First-principles data

LaYAuZn (F-43m); PET-MAD-S 1.6 (machine-learned potential); compression modulus 63 GPa
Pb7PdCr8O32 (P1); DFT-r2SCAN; compression modulus 34 GPa
Th2Ta2O9 (C2221); DFT-r2SCAN; compression modulus 194 GPa
La2Rh3Ag (R-3m); DFT-r2SCAN; compression modulus 125 GPa
Ir2Cu (P-3m1); DFT-r2SCAN; compression modulus 291 GPa
Ba2Bi2Se5 (P-3m1); r²SCAN+rVV10; compression modulus 37 GPa
CdZn3O4 (R-3m); DFT-r2SCAN; compression modulus 180 GPa
CdInAsTe (R3m); DFT-PBEsol; compression modulus 47 GPa
CsTiI3 (C2/c); r²SCAN+U+rVV10; compression modulus 16 GPa
Cs3MnH5 (I4/mcm); DFT-r2SCAN; compression modulus 13 GPa
SrCu5Zn7 (Imm2); DFT-r2SCAN; compression modulus 93 GPa
pyrite FeS2 (Pa-3), on the r2SCAN structure; RPA; compression modulus 158 GPa; vs experiment: bulk modulus = 143 GPa (pyrite, 298 K, DAC XRD compression)
Ta2WSi6 (C222); DFT-PBEsol; compression modulus 208 GPa
VMo2 (C2/m); DFT-PBEsol; compression modulus 255 GPa
Ti4GeSi7 (P-1); DFT-r2SCAN; compression modulus 132 GPa
CsHTe (Amm2); r²SCAN+rVV10; compression modulus 13 GPa
Ba2GaBiSb (Pmmn); r²SCAN+rVV10; compression modulus 30 GPa
CaAu2In2 (P21/m); DFT-r2SCAN; compression modulus 63 GPa
CdZnTe2 (P-4m2); r²SCAN+rVV10; compression modulus 47 GPa
wurtzite BeO (P63mc); PET-OMat, Reuss's bound at 300 K, on a structure that the potential relaxed and DFT didn't; compression modulus 195 GPa; vs experiment: bulk modulus = 220.1 GPa (298 K, isothermal)
NaBaLaCl6 (P3); DFT-PBEsol; compression modulus 36 GPa
VMoNiIr (Pmmm); DFT-r2SCAN; compression modulus 278 GPa
Gd2Mn2Si2C (C2/m); DFT-r2SCAN; compression modulus 96 GPa
HgTi3N2 (P63/mmc); DFT-r2SCAN; compression modulus 183 GPa
Y5As4P (I4/m); DFT-r2SCAN; compression modulus 83 GPa
ScFe2P2 (I4/mmm); DFT-r2SCAN; compression modulus 192 GPa
MnVSb2O8 (Cmmm); SevenNet-l3i5 (machine-learned potential); compression modulus 165 GPa
LuW2C3 (P63/mmc); DFT-r2SCAN; compression modulus 294 GPa
Rb2Te5 (C2/m); r²SCAN+rVV10; compression modulus 18 GPa
Sr2Rh4IrSn3 (P-4m2); DFT-r2SCAN; compression modulus 110 GPa
SnGeS2 (P21/c); r²SCAN+rVV10; compression modulus 33 GPa
Sc2TiAlO (P4/mmm); DFT-r2SCAN; compression modulus 115 GPa